First-principles data

Compound  Symmetry  Functional  Remark  Result
ordered Hf2In0.5Ga0.5  C2/m, no. 12  SevenNet-0 (machine-learned potential)  doubtful: it relaxed to a cell whose proportions differ from the given one's by over 8%  conventional cell volume (12 atoms) 251.0 Å³; volume per atom 20.92 Å³
stannite copper cadmium tin selenide  I-42m, no. 121  r²SCAN  -  cell volume V (Z = 2) 392.8 Å³; volume per atom 24.55 Å³
Sn5Te3SeS  R3m, no. 160  r2SCAN+rVV10  -  cell volume (hexagonal axes) 877.2 Å³; number of atoms in the cell 30
Cr2CoGe  F-43m, no. 216  PBEsol  doubtful  cell volume V 184.6 Å³; number of atoms in the cell 16; volume per atom 11.54 Å³
zinc telluride  P63/mmc, no. 194  PBEsol  -  unit cell volume 90.86 Å³; number of formula units Z 2
CrNbCN  R3m, no. 160  MACE-MPA-0 (machine-learned potential)  -  volume of the conventional unit cell (hexagonal axes) 116.0 Å³; number of formula units Z 3
LiNbO3-type lithium tantalate  -  r2SCAN+D4  -  volume of the unit cell (hexagonal axes) 313.2 Å³; number of atoms in the cell 30
CePt2Au3  Imm2, no. 44  r²SCAN  -  unit cell volume 229.9 Å³; number of atoms in the cell 12
alpha-CaAlF5  C2/c  PBE+D3(BJ)  -  conventional cell volume 378.2 Å³; number of formula units Z 4
GeSiO4  C2  PET-OMat-S (machine-learned potential)  -  volume of the unit cell 386.9 Å³; number of atoms in the cell 24
MnI2O7  Cmcm, no. 63  PBE+U  -  volume of the conventional unit cell (40 atoms) 582.0 Å³
Pt4S2SeOTe4  Cm, no. 8  optPBE-vdW  -  cell volume V (24 atoms) 521.0 Å³
AlSbSe2Te  P3m1, no. 156  HSE06+D3(BJ)  -  volume of the unit cell 119.8 Å³; number of formula units Z 1
In5AlP6  Pm  PET-MAD-S 1.6+D3(BJ) (machine-learned potential)  -  volume of the unit cell 293.0 Å³; number of formula units Z 1; volume per atom 24.42 Å³
Ta2MoLi  Fm-3m  PET-OMat-S (machine-learned potential)  -  unit cell volume 262.4 Å³; number of atoms in the cell 16; volume per atom 16.40 Å³
Pb3GeSn2  Cm, no. 8  LAK  -  conventional cell volume (Z = 2) 474.0 Å³; volume per atom 39.50 Å³
RhPt3B4  C222, no. 21  PET-OMat-S (machine-learned potential)  -  cell volume (Z = 2) 219.7 Å³
Co2In3  P-3m1, no. 164  PBEsol  -  unit cell volume 85.51 Å³; number of formula units Z 1
Co5Ir3P4  P-42m, no. 111  PBE  -  unit cell volume (Z = 1) 152.8 Å³
BaPb2Cl6  P-6, no. 174  r2SCAN+rVV10  -  cell volume V (Z = 1) 235.3 Å³
4H-silver  P63/mmc, no. 194  MEAM (force field)  -  unit-cell volume 67.59 Å³; number of atoms in the cell 4; volume per atom 16.90 Å³
Pd7Tl  Fm-3m  PET-MAD-S 1.6 (machine-learned potential)  -  unit cell volume (32 atoms) 502.3 Å³; volume per atom 15.70 Å³
PbSiGe2  P-4m2, no. 115  SevenNet-l3i5 (machine-learned potential)  -  cell volume (4 atoms) 108.1 Å³
TaCo3  P63/mmc, no. 194  PBEsol  -  cell volume (Z = 2) 92.39 Å³